Computed values

LuTaN2 (space group P63/mmc) | MACE-MPA-0 (machine-learned potential) | unit cell volume 91.93 Å³ | number of formula units Z 2
ordered Na0.75Li0.25Ge2N3 (space group Cm) | GGA-PBEsol | volume of the conventional unit cell 576.1 Å³ | number of atoms in the cell 48
C14 Co3Nb2Si | MACE-MPA-0 (machine-learned potential) | volume of the conventional unit cell 153.3 Å³ | number of formula units Z 2
CoO(OH) (space group Pnnm) | r²SCAN | volume of the unit cell (Z = 4) 121.6 Å³
Ca2Ni4AgAs3 (space group P-4m2) | r²SCAN | unit cell volume 164.0 Å³ | number of atoms in the cell 10
Sr2CN2BrI (space group Cm) | r²SCAN | unit-cell volume (Z = 2) 361.1 Å³
InLuO3 (space group Imma) | r²SCAN | unit cell volume (20 atoms) 263.7 Å³
CsBa2Nb3O10 (space group P4/mmm) | r²SCAN | unit-cell volume 249.6 Å³ | number of formula units Z 1
NaSbSe2 (space group R-3m) | r²SCAN | unit cell volume (hexagonal axes, 12 atoms) 310.1 Å³
YKCs2Br6 (space group I4/mmm) | GGA-PBEsol | unit cell volume 787.8 Å³ | number of formula units Z 2
CdZnS2 (space group Amm2) | AM05 | cell volume V 155.3 Å³ | number of formula units Z 2
SnZnS2 (space group P3m1) | r²SCAN+D3(BJ) | unit cell volume 187.7 Å³ | number of formula units Z 2 | volume per atom 23.46 Å³
AgAuSnTiTe4 (space group C2) | GGA-PBEsol | volume of the unit cell 514.3 Å³ | number of atoms in the cell 16
Mo2ZrO8 (space group C2/m) | HSE06+D3(BJ) | volume of the unit cell (Z = 2) 329.9 Å³
CsCl-type ZnMn | GGA-PBEsol (remark: not the ground state) | unit-cell volume (Z = 1) 25.32 Å³
Al8Ti (space group I4/mmm) | PET-MAD-S 1.6 (machine-learned potential) | unit cell volume 286.0 Å³ | number of atoms in the cell 18